r2SCAN run on Sr2Pt3AgSb4 (space group P-4m2, tetragonal) finished: electrons per atom (filled shells, Sb 5p) = 3.7, band centre from the Fermi level (filled shells, Sb 5p) = -3.58 eV
r2SCAN run on ZrPt5 (space group Cmmm) finished: electrons per atom (filled shells, Zr 4d) = 2.9, band centre from the Fermi level (filled shells, Zr 4d) = -3.82 eV, electrons per atom (filled shells, Pt 5d) = 9.0, band centre from the Fermi level (filled shells, Pt 5d) = -3.47 eV
r2SCAN run on Cu9S8 (space group Fm-3m, cubic) finished: electrons per atom (filled shells, Cu 3d) = 9.6, band centre from the Fermi level (filled shells, Cu 3d) = -2.75 eV, electrons per atom (filled shells, S 3p) = 4.8, band centre from the Fermi level (filled shells, S 3p) = -3.77 eV
r2SCAN run on BaPd2Zn5 (space group Immm) finished: electrons per atom (filled shells, Ba 5p) = 6.0, band centre from the Fermi level (filled shells, Ba 5p) = -13.51 eV, electrons per atom (filled shells, Pd 4d) = 9.6, band centre from the Fermi level (filled shells, Pd 4d) = -3.31 eV, electrons per atom (filled shells, Zn 3d) = 10, band centre from the Fermi level (filled shells, Zn 3d) = -7.32 eV
r2SCAN run on Zr2FePdCu2In2 (space group P-4m2, tetragonal) finished: electrons per atom (filled shells, Zr 4d) = 3.2, band centre from the Fermi level (filled shells, Zr 4d) = -2.18 eV, electrons per atom (filled shells, Fe 3d) = 6.8, band centre from the Fermi level (filled shells, Fe 3d) = -1.78 eV, electrons per atom (filled shells, Pd 4d) = 9.3, band centre from the Fermi level (filled shells, Pd 4d) = -3.48 eV
r2SCAN run on Y2MgS4 (space group Pnma, orthorhombic) finished: electrons per atom (filled shells, Y 4d) = 1.7, electrons per atom (filled shells, S 3p) = 5.0, band centre from the valence band top (filled shells, S 3p) = -1.62 eV
r2SCAN run on HfVGaN (space group P-3m1) finished: electrons per atom (filled shells, Hf 5d) = 2.8, band centre from the Fermi level (filled shells, Hf 5d) = -3.20 eV, electrons per atom (filled shells, V 3d) = 3.7, band centre from the Fermi level (filled shells, V 3d) = -2.27 eV, electrons per atom (filled shells, Ga 4s) = 1.2, band centre from the Fermi level (filled shells, Ga 4s) = -6.35 eV
r2SCAN run on PtCu3Au2 (space group Cmmm, orthorhombic) finished: electrons per atom (filled shells, Pt 5d) = 9.2, band centre from the Fermi level (filled shells, Pt 5d) = -2.99 eV, electrons per atom (filled shells, Cu 3d) = 9.8, band centre from the Fermi level (filled shells, Cu 3d) = -2.43 eV, electrons per atom (filled shells, Au 5d) = 9.7, band centre from the Fermi level (filled shells, Au 5d) = -4.83 eV
r2SCAN run on YSc(AsO4)2 (space group I-4m2, tetragonal) finished: electrons per atom (filled shells, As 4p) = 1.2, band centre from the valence band top (filled shells, As 4p) = -4.46 eV, electrons per atom (filled shells, O 2p) = 4.9, band centre from the valence band top (filled shells, O 2p) = -2.08 eV
r2SCAN run on Ca2Rh2As (space group Fdd2, orthorhombic) finished: electrons per atom (filled shells, Rh 4d) = 8.7, band centre from the Fermi level (filled shells, Rh 4d) = -2.03 eV, electrons per atom (filled shells, As 4s) = 1.6, band centre from the Fermi level (filled shells, As 4s) = -11.71 eV, electrons per atom (filled shells, As 4p) = 3.9, band centre from the Fermi level (filled shells, As 4p) = -3.85 eV
r2SCAN run on Hf6IrTe2 (space group P-62m, hexagonal) finished: electrons per atom (filled shells, Hf 5d) = 3.2, band centre from the Fermi level (filled shells, Hf 5d) = -2.41 eV, electrons per atom (filled shells, Ir 5d) = 7.8, band centre from the Fermi level (filled shells, Ir 5d) = -3.74 eV, electrons per atom (filled shells, Te 5s) = 1.5, band centre from the Fermi level (filled shells, Te 5s) = -13.62 eV
r2SCAN run on Pd3GeSe (space group Pmc2_1, orthorhombic) finished: electrons per atom (filled shells, Se 4p) = 4.4, band centre from the Fermi level (filled shells, Se 4p) = -4.16 eV
r2SCAN run on BaHg2Tl2 (space group P42/mnm) finished: electrons per atom (filled shells, Tl 6p) = 2.1, band centre from the Fermi level (filled shells, Tl 6p) = -2.63 eV
r2SCAN+U run on InW2O2F6 (space group Cm, monoclinic) finished: electrons per atom (filled shells, O 2p) = 4.8, band centre from the Fermi level (filled shells, O 2p) = -5.29 eV, electrons per atom (filled shells, F 2p) = 5.5, band centre from the Fermi level (filled shells, F 2p) = -6.06 eV
r2SCAN run on Y2Ni4RhSi3 (space group P-4m2, tetragonal) finished: electrons per atom (filled shells, Si 3p) = 3.1, band centre from the Fermi level (filled shells, Si 3p) = -3.69 eV
r2SCAN run on TlInAs2O7 (space group P-1, triclinic) finished: electrons per atom (filled shells, Tl 6s) = 1.9, band centre from the valence band top (filled shells, Tl 6s) = -1.95 eV, electrons per atom (filled shells, Tl 6p) = 0.4, band centre from the valence band top (filled shells, Tl 6p) = -2.27 eV, electrons per atom (filled shells, In 5s) = 0.5, band centre from the valence band top (filled shells, In 5s) = -5.69 eV